DFT results

SrZrO3 (space group Pnma), (010) surface | r2SCAN+rVV10 | surface energy: 1.44 J/m2
GaCr(BO3)2 (space group R-3) | r2SCAN+U | rms displacement along one axis at 298 K (Ga): 0.056 Å | rms displacement along one axis at 298 K (Cr): 0.051 Å | rms displacement along one axis at 298 K (B): 0.061 Å | rms displacement along one axis at 298 K (O): 0.064 Å
Ag14ZnSb (space group Amm2) | DFT (r2SCAN) | states at the Fermi level: 0.24 per eV per atom
barium bismuth niobate (BaBi2Nb2O9) (space group Cmc21), (110) facet | DFT (r2SCAN) | surface energy: 0.91 J/m2
Li4InAsO6 (space group C2), Vac_O, site 4c at 0.22 0.15 0.28 | hybrid DFT (HSE06) (remark: further charges may be stable) | transition level above valence band (+2/0): 2.71 eV | transition level below conduction band (+2/0): 2.18 eV | transition level above valence band (0/-2): 4.37 eV | transition level below conduction band (0/-2): 0.52 eV
Ba2GeAs2 (space group P21/c), S on As's site, site 4e at 0.24 0.6 0.66 | hybrid DFT (HSE06) (remark: further charges may be stable) | transition level above valence band (+1/-1): 0.70 eV | transition level below conduction band (+1/-1): 0.21 eV
Hf2CoCu (space group Fm-3m) | DFT (r2SCAN) | electrons per atom (filled shells, Hf 5d): 3.2 | band centre from the Fermi level (filled shells, Hf 5d): -2.48 eV | electrons per atom (filled shells, Co 3d): 7.7 | band centre from the Fermi level (filled shells, Co 3d): -2.56 eV | electrons per atom (filled shells, Cu 3d): 9.6 | band centre from the Fermi level (filled shells, Cu 3d): -3.69 eV
ordered Ga0.5Al0.5Sb (space group R3m), Sb_Al | r2SCAN+rVV10 with HSE06 band edges | unpaired electrons (charge +2): 0.00 | unpaired electrons (charge +1): 1 | unpaired electrons (charge 0): 0.00